Within DFT-r2SCAN, Al5Cu2Zr (I4/mmm, tetragonal) is found to have a work of adhesion at the interface with Al(111) calculated with the r2SCAN functional of 1.85 J/m², a γ_int with Al(111) (r2SCAN) of 0.25 J/m² and a ratio of work of adhesion to work of cohesion for the interface with Al(111) (DFT-r2SCAN) of 0.983.